First-principles data

Cr3Si-type Nb3Sb by rev-vdW-DF2 -> cell volume (Z = 2) 146.3 Å³, volume per atom 18.29 Å³
Hf2S2SeTe [No. 44] by r²SCAN -> cell volume 628.8 Å³, number of formula units Z 4
HgPb2S2Se [No. 15] by vdW-DF-cx -> cell volume 606.3 Å³, number of atoms in the cell 24
GaInAsSb [R3m] by PBEsol+D3(BJ) -> cell volume (hexagonal axes) 329.8 Å³, number of formula units Z 3
Al5AsP4 [No. 160] by r²SCAN -> cell volume (hexagonal axes) 630.1 Å³, number of atoms in the cell 30
Cd2ISb [No. 122] by SCAN+rVV10 -> cell volume 588.1 Å³, number of formula units Z 4
PdRh2Sn [No. 225] by r²SCAN -> cell volume (Z = 4) 247.8 Å³, volume per atom 15.49 Å³
Cd3O4Zn [No. 65] by GGA-PBEsol -> cell volume 196.5 Å³, number of atoms in the cell 16, volume per atom 12.28 Å³
N9O2RbSc2Ta2Zr6 [No. 164] by r²SCAN -> cell volume 265.8 Å³, number of formula units Z 1, volume per atom 12.08 Å³
CuNi [No. 221] by PET-OMat-S (machine-learned potential) -> cell volume (Z = 1) 22.48 Å³, volume per atom 11.24 Å³
Al4CoRh2Ru [No. 99] by GGA-PBEsol -> cell volume 101.6 Å³, number of atoms in the cell 8, volume per atom 12.70 Å³
BaO9Sr2Ti3 [No. 65] by revPBE -> cell volume (Z = 2) 381.8 Å³
AgCl3Na2 [No. 139] by HSE -> cell volume 267.1 Å³, number of atoms in the cell 12
AgAu3 [No. 187] by TM -> cell volume 68.06 Å³, number of formula units Z 1
YSc2Sn4 [Immm] by GGA-PBEsol -> cell volume (14 atoms) 347.9 Å³, volume per atom 24.85 Å³
PRbS2Se [No. 71] by r2SCAN+rVV10 -> cell volume 551.8 Å³, number of atoms in the cell 20
CsLiS2Zn [No. 119] by r2SCAN+rVV10 -> cell volume 226.1 Å³, number of formula units Z 2
AlAsGaP [No. 156] by DFT-LDA -> cell volume 84.10 Å³, number of formula units Z 1, volume per atom 21.02 Å³
SSeZn2 [No. 115] by SG4 -> cell volume 83.00 Å³, number of formula units Z 1
La8O32TaV7 [No. 1] by HSE -> cell volume 673.4 Å³, number of formula units Z 1
Cl6Cs2GaNa [No. 166] by GGA-PBE -> cell volume (hexagonal axes, Z = 6) 1799 Å³
Al2Ca2O5 [No. 46] by GGA-PBEsol -> cell volume (36 atoms) 405.4 Å³, volume per atom 11.26 Å³
CoNiSi2 [No. 4] by PET-OMat-S (machine-learned potential) -> cell volume (8 atoms) 88.68 Å³, volume per atom 11.09 Å³
Mg8Hg4Ti8O11 [P-3m1] by r²SCAN -> cell volume 385.3 Å³, number of formula units Z 1
hexagonal B2Hf by PBEsol+SOC -> cell volume (3 atoms) 29.20 Å³
C2SiZr [No. 156] by TPSS -> cell volume (4 atoms) 53.63 Å³
AlC2Hf5 [No. 187] by PET-OMat-S (machine-learned potential) -> cell volume 138.8 Å³, number of formula units Z 1
NbP2 [No. 12] by AM05 -> cell volume 185.8 Å³, number of atoms in the cell 12
Cu4NbRh [No. 216] by r²SCAN -> cell volume 303.8 Å³, number of formula units Z 4
AgInLa2Rh [No. 11] by r²SCAN -> cell volume (10 atoms) 261.6 Å³
TaW [No. 65] by GGA-PBEsol -> cell volume (Z = 2) 65.99 Å³
BaC4O4 [No. 140] by r2SCAN+rVV10 -> cell volume (Z = 4) 494.6 Å³